{"compound": "Cs3Lu2Cl9", "space_group": "R-3c", "system": "at 300 K", "method": "r²SCAN+rVV10", "frequency below which heat is carried (50%) [cm-1]": 22, "frequency below which heat is carried (90%) [cm-1]": 65}
{"compound": "Ba2SrTeO6", "space_group": "R-3", "system": "conduction-band electrons", "method": "r²SCAN + spin-orbit coupling", "highest power factor over relaxation time (with a coefficient of at least 100 microvolt per K, 300 K) [×10¹⁰ W/(m K² s)]": 2.8, "highest power factor over relaxation time (with a coefficient of at least 100 microvolt per K, 600 K) [×10¹⁰ W/(m K² s)]": 7.7, "highest power factor over relaxation time (with a coefficient of at least 100 microvolt per K, 900 K) [×10¹⁰ W/(m K² s)]": 25}
{"compound": "Sn3GeSi2N8", "space_group": "R3m", "system": "neutral Si_N (next to 1 Ge), 28-atom cell, from the pure elements", "method": "DFT-PBEsol", "defect formation energy [eV]": 6.51}
{"compound": "LiAgRuBr6", "space_group": "P-31c", "method": "r²SCAN+rVV10", "field gradient Vzz (Li) [×10²¹ V/m²]": 0.00, "field gradient Vzz (Ag) [×10²¹ V/m²]": -1.30, "field gradient's asymmetry (Ag)": 0.00, "field gradient Vzz (Ru) [×10²¹ V/m²]": 8.96, "field gradient's asymmetry (Ru)": 0.00, "quadrupole coupling size (Ru) [MHz]": 99.6}
{"compound": "La4Bi2N", "space_group": "I4/mmm", "method": "r²SCAN+rVV10", "plasma frequency [eV]": 2.70, "rms Fermi velocity [×10⁵ m/s]": 3.87, "resistivity times mean free path [×10⁻¹⁶ Ω m²]": 28.6, "lowest plasma frequency [eV]": 2.12, "highest plasma frequency [eV]": 2.94, "resistivity times mean free path along best axis [×10⁻¹⁶ Ω m²]": 25.1}
{"compound": "Cu2UO2(PO4)2", "space_group": "C2/m", "method": "r²SCAN shifted to the HSE06 gap", "refractive index at long wavelengths": 1.79, "electronic permittivity": 3.22, "refractive index at 589 nm": 1.83, "birefringence at long wavelengths": 0.119, "birefringence at 589 nm": 0.125, "Abbe number": 29}
{"compound": "plutonium trichloride", "space_group": "P63/m", "method": "DFT-r2SCAN", "remark": "without LO-TO splitting", "top optical phonon [cm-1]": 258}
{"compound": "BaNi(SeO3)2", "space_group": "C2/c", "method": "DFT-HSE06", "sizes of the largest moments within atomic spheres (Ni) [μB]": 1.67}
{"compound": "Ba2GaSnAs", "space_group": "P21/m", "method": "ωB97X", "theoretical band gap [eV]": 4.22}
{"compound": "LaCuSi2", "space_group": "Cmcm", "method": "DFT-r2SCAN", "plasma frequency [eV]": 3.57, "rms Fermi velocity [×10⁵ m/s]": 6.04, "resistivity times mean free path [×10⁻¹⁶ Ω m²]": 24.6, "lowest plasma frequency [eV]": 3.31, "highest plasma frequency [eV]": 4.02, "resistivity times mean free path along best axis [×10⁻¹⁶ Ω m²]": 20.7}
{"compound": "PaTc2Ga", "space_group": "P4/mmm", "method": "DFT-r2SCAN", "states at the Fermi level [per eV per atom]": 0.95}
{"compound": "magnesium indium telluride", "space_group": "R-3m", "method": "r²SCAN+rVV10", "isochoric specific heat at 298 K [J/(g K)]": 0.221}
{"compound": "Ba2Ag4Zn3Sn", "space_group": "P-4m2", "method": "DFT-r2SCAN", "mean Bader charge (Ba) [e]": 1.28, "mean Bader charge (Ag) [e]": -0.58, "mean Bader charge (Zn) [e]": -0.01, "mean Bader charge (Sn) [e]": -0.19}
{"compound": "Cu7GaSi2", "space_group": "I4/mmm", "method": "DFT-r2SCAN", "resistivity times mean free path along worst axis [×10⁻¹⁶ Ω m²]": 21.1}
{"compound": "La2O", "space_group": "P4/mmm", "method": "DFT-r2SCAN", "rms displacement along one axis at 298 K (La) [Å]": 0.104, "rms displacement along one axis at 298 K (O) [Å]": 0.105}
{"compound": "Cs2Ga2TeS3", "space_group": "Cm", "method": "r²SCAN+rVV10 shifted to the HSE06 gap", "refractive index at long wavelengths": 2.09, "electronic permittivity": 4.35, "refractive index at 589 nm": 2.17, "birefringence at long wavelengths": 0.158, "birefringence at 589 nm": 0.185, "Abbe number": 17}